With BEEF-vdW, we obtain for Zr2Ru3IrSi2Ge (Amm2) an electronic DOS in a window of about ±0.2 eV centered on the Fermi energy of 0.542 states/eV per atom.
Calculations on RbCd(SCN)₃ (P2₁/c) with DFT (r2SCAN) yield a number of 2p electrons per nitrogen atom in filled states of 3.8, a DOS-weighted average of E − E_VBM over occupied N 2p states of -3.20 eV, a number of 3p electrons per sulfur atom in filled states of 4.4 and a DOS-weighted average of E − E_VBM over occupied S 3p states of -1.99 eV.
Calculations on Zr₄InGe (P4/mcc) with DFT (r2SCAN) yield a K_0 of 112 GPa.
With r²SCAN+rVV10, we obtain for Rb2PbZn2Se4 (C2/m) a closest Zn–Se contact distance of 2.39 Å, a closest Pb–Se contact distance of 3.04 Å and a closest Rb–Se contact distance of 3.46 Å.
With r²SCAN+rVV10, we obtain for amorphous (SnO₂)₀.₅₄(ZnO)₀.₄₆ (remark: a learned potential made the glass; this method failed its lab check; its conductivities tend to be low) a κ at 300 K in the Allen-Feldman model of 0.829 W m-1 K-1 and a 300 K thermal diffusivity of 0.320 mm²/s.
Calculations on Ta₂Mo₄Ga₃C₃ (C2/c) with DFT (r2SCAN) yield a principal EFG component V_zz at the Ta site of 5.75 ×10²¹ V/m², an asymmetry parameter of the electric field gradient at Ta of 0.19, an absolute value of the nuclear quadrupole coupling constant of tantalum of 441 MHz and a Ta NQR frequency ν_NQR (highest line) of 94.1 MHz.
Calculations on SiGeO4 (P1) (-0.5% biaxial strain in the (100) plane) with DFT-PBEsol (remark: without LO-TO splitting) yield an ω_max(Γ) of 1088 cm^-1.
Calculations on Na₄AgBr₅ (Immm) with r²SCAN+rVV10 yield a K_0 of 28 GPa.
With DFT (r2SCAN), we obtain for Sm₃InS₆ (Pnnm) a number of 5d electrons per samarium atom in filled states of 1.8, a number of 5s electrons per indium atom in filled states of 0.9, a DOS-weighted average of E − E_VBM over occupied In 5s states of -6.10 eV, a number of 5p electrons per indium atom in filled states of 1.5, a number of 3p electrons per sulfur atom in filled states of 4.7 and a DOS-weighted average of E − E_VBM over occupied S 3p states of -2.12 eV.
Calculations on a rhombohedral Sr₃P₂O₈(011̄2)/orthorhombic BaSiN₂(010) heterostructure with r²SCAN+rVV10 with HSE06 band edges yield a hole barrier from the film into the substrate of -4.01 eV and an electron barrier from the substrate into the film of -0.61 eV.
Calculations on Mn₂Co₂NiRhGa₂ (P4̄m2) with DFT (r2SCAN) yield a number of 4d electrons per rhodium atom in filled states of 8.4, an occupied Rh 4d band center relative to the Fermi level of -2.88 eV, a number of 4s electrons per gallium atom in filled states of 1.2, an occupied Ga 4s band center relative to the Fermi level of -7.49 eV, a number of 4p electrons per gallium atom in filled states of 2.7 and an occupied Ga 4p band center relative to the Fermi level of -3.75 eV.
Calculations on MnRh₃ (Cmmm) with DFT (r2SCAN) yield a product of resistivity and electron mean free path along the least favourable axis of 8.87 ×10⁻¹⁶ Ω m².
With r²SCAN+U, we obtain for CrZrSnO6 (P42nm) an absolute local spin moment on Cr including SOC of 1.76 μB.
With r²SCAN+rVV10, we obtain for amorphous Si₀.₆₂Al₀.₃₈O₀.₈₄₉N₀.₆₄₁ (remark: a learned potential made the glass) a mass density (ρ) of 2.92 g/cm³.
With hybrid DFT (HSE06), we obtain for pyroxene NaGe₂VO₆ a calculated E_g^dir of 3.36 eV.
With DFT (r2SCAN), we obtain for the (211) facet of pyrochlore yttrium hafnate (Fd3̄m) a surface energy per unit area of 1.86 J/m2.
Calculations on RaSnF₆ (R3̄) (at 6 GPa) with DFT-PBEsol yield a static dielectric constant of 7.6.
Calculations on C on O's site in Lu3B5O12 (Pmna) (site 4g at 0.25 0.66 0.25) with r²SCAN with HSE06 band edges (remark: further charges may be stable) yield a zero-phonon transition energy for electron capture by the q = 0 defect of 4.47 eV, an E_rel (e⁻ capture at q = 0) of 1.60 eV, an average phonon energy ⟨ħω⟩ for electron trapping at a defect of charge 0 of 85 meV, a lower bound on the Huang–Rhys factor S for electron capture in charge state 0 of 18.8 and a photoluminescence peak energy for radiative recombination of a conduction-band electron with the defect in charge state 0 of 2.88 eV.
Calculations on AgBiP₂Se₆ (R3) with DFT (r2SCAN) yield a rigidity modulus of 9 GPa and a Young's modulus of elasticity of 23 GPa.
With MACE-MPA-0 (machine-learned potential), we obtain for BeZn4S2Se3 (R3m) an arithmetic mean of the Voigt and Reuss shear moduli of 28.73 GPa, a polycrystalline Young's modulus (Hill) of 75.01 GPa, a C11 of 104.8 GPa, a C12 of 47.19 GPa, a C13 of 35.83 GPa and a C33 of 131.7 GPa.
With DFT (LDA), we obtain for substitutional Ag on the Au site (Ag_Au) in Pt₃Au (Cmmm) (1 in 8) an electronic DOS in a window of about ±0.4 eV centered on the Fermi energy of 1.170 states/eV per atom.
Calculations on P63/mmc Os(0001) on Fm-3m CdO(100), fit 2 with r²SCAN+rVV10 with HSE06 band edges (remark: this method failed a lab check: a barrier's change between two metals on one substrate) yield an electron Schottky barrier of -0.986 eV and a hole Schottky barrier of 1.86 eV.
Calculations on SrCaNi₄Si₂ (P6̄m2) with DFT (r2SCAN) (remark: metallic, and in good metals electrons carry most of the heat) yield a bulk-to-shear modulus ratio of 2.18, a v_l of 5.34 km/s, a transverse sound velocity of 2.85 km/s, a Debye velocity of 3.18 km/s, a Debye temperature of 365 K and a glass limit of κ_lat of 0.91 W m-1 K-1.
With DFT (r2SCAN), we obtain for Y3PbC (Pm-3m) a K_0 of 83 GPa.
Calculations on NbSnS2Se2 (C2/m) with DFT (LDA) yield an electronic DOS in a window of about ±0.2 eV centered on the Fermi energy of 0.419 states/eV per atom.
Calculations on KErS₂ (R3̄m) with r²SCAN+rVV10 yield a square root of the per-axis mean-square displacement (MSD) of K at 0 K of 0.059 Å, a square root of the per-axis mean-square displacement (MSD) of Er at 0 K of 0.034 Å and a square root of the per-axis mean-square displacement (MSD) of S at 0 K of 0.051 Å.
Calculations on PtSnTe3S (P3m1) (+0.5% uniaxial strain along [11-20]) with r²SCAN+D3(BJ) yield an average volume per atom of 26.2 Å³ per atom.
Calculations on Y₂Co₃RuP₄ (C222) with DFT-PBEsol yield a K_0 of 171 GPa.
Calculations on a sheet of CrPS4 with rev-vdW-DF2 yield a total magnetic moment per atom of 0.50 μB per atom.
With AMSET without the carriers' screening of phonons (r²SCAN's bands fitted to HSE06's, with spin-orbit coupling), we obtain for zinc blende ZnS (temperature: 600, bands: hse06, carriers: electrons, doping: 19) a Seebeck coefficient calculated with AMSET at 600 K and an electron concentration of 10¹⁹ cm⁻³ of -191 uV/K, a peak n-type thermoelectric power factor S²σ at 600 K from AMSET of 3.8 μW/(cm K²), an AMSET power factor at 600 K and optimal electron doping along the most favourable axis of 3.8 μW/(cm K²), a best-to-worst-axis S²σ ratio at 600 K from AMSET, at the electron concentration that maximizes the best-axis S²σ of 1.0 and a maximum n-type thermoelectric figure of merit at 600 K for an assumed κ_L of 0.19.
With DFT (r2SCAN), we obtain for MgPtTaO₆ (P4₂nm) a formation energy of -2.04 eV per atom.
With hybrid DFT (HSE06), we obtain for BaSrAu4 (Immm) a lowest ω_opt(Γ) (< 0 if imaginary) of 18.06 cm^-1.